DFT results

formula, space group, method, result
MgPdAu₂ intermetallic, P4/mmm, r2SCAN meta-GGA, plasma frequency along the a axis 6.3 eV; plasma energy along the c axis 4.2 eV
Y₂Au₃GaAl₄ intermetallic, P4̄m2, r2SCAN meta-GGA, plasma frequency along the a axis 5.7 eV; plasma energy along the c axis 4.0 eV
hafnium zirconium nitride (HfZr₂N), Cmc2₁, r2SCAN meta-GGA, Drude plasma frequency 2.5 eV; rms Fermi velocity 0.27 ×10⁶ m/s; density of states at the Fermi level for both spins 0.59 per eV per atom; dimensionless electron–phonon coupling (EPC) strength λ 0.32; transport electron-phonon coupling constant 0.35; energy below which phonons contribute 50% of the transport coupling constant λtr 20 meV
ruthenium aluminum boride (Ru₃Al₂B₂), Cmmm, r2SCAN meta-GGA, plasma frequency along the a axis 4.2 eV; plasma frequency along the b axis 3.2 eV; plasma energy along the c axis 4.5 eV
zinc gallium chromium sulfide (ZnGaCr₄S₈), F4̄3m, DFT (PBEsol), minority-spin plasma energy 1.9 eV; density of states at the Fermi energy in the minority spin channel 0.19 per eV per atom; spin-resolved e-ph coupling parameter λ (minority spin) 0.23; minority-spin transport electron-phonon coupling constant 0.26
Ni3Sn4, R-3m, PBEsol + SOC, Drude plasma frequency 6.1 eV; rms Fermi velocity 0.83 ×10⁶ m/s; density of states at the Fermi level for both spins 0.36 per eV per atom; dimensionless electron–phonon coupling (EPC) strength λ 0.23; transport electron-phonon coupling constant 0.23; energy below which phonons contribute 50% of the transport coupling constant λtr 14 meV
D03 Ta3W, Fm-3m, r2SCAN meta-GGA, Drude plasma frequency 8.4 eV; rms Fermi velocity 0.69 ×10⁶ m/s; density of states at the Fermi level for both spins 0.97 per eV per atom; dimensionless electron–phonon coupling (EPC) strength λ 0.65; transport electron-phonon coupling constant 0.63; energy below which phonons contribute 50% of the transport coupling constant λtr 16 meV
nickel boride (Ni₂B), I4/mcm, r2SCAN meta-GGA, plasma frequency along the a axis 4.7 eV; plasma energy along the c axis 5.8 eV
Nb6AlTe, Pm-3, r2SCAN meta-GGA, Drude plasma frequency 2.9 eV; rms Fermi velocity 0.20 ×10⁶ m/s; density of states at the Fermi level for both spins 1.53 per eV per atom; dimensionless electron–phonon coupling (EPC) strength λ 1.51; transport electron-phonon coupling constant 1.55; energy below which phonons contribute 50% of the transport coupling constant λtr 19 meV
niobium phosphide (Nb₇P₄), C2/m, DFT (PBEsol), Drude plasma frequency 2.6 eV; rms Fermi velocity 0.27 ×10⁶ m/s; ħω_ln 21 meV; coupling-weighted RMS phonon energy 25 meV; EPC constant λ × second moment of the phonon energy ⟨ω²⟩ 330 meV²; phonon energy at 50% of the integrated e-ph coupling strength λ 20 meV
Zr₂Cd intermetallic, I4/mmm, r2SCAN meta-GGA, Drude plasma frequency 4.2 eV; rms Fermi velocity 0.41 ×10⁶ m/s; ħω_ln 13 meV; coupling-weighted RMS phonon energy 16 meV; EPC constant λ × second moment of the phonon energy ⟨ω²⟩ 170 meV²; phonon energy at 50% of the integrated e-ph coupling strength λ 15 meV
strontium rhodium boride (Sr₂Rh₅B₄), Fmmm, r2SCAN meta-GGA, Drude plasma frequency 3.3 eV; rms Fermi velocity 0.38 ×10⁶ m/s; ħω_ln 29 meV; coupling-weighted RMS phonon energy 39 meV; EPC constant λ × second moment of the phonon energy ⟨ω²⟩ 970 meV²; phonon energy at 50% of the integrated e-ph coupling strength λ 27 meV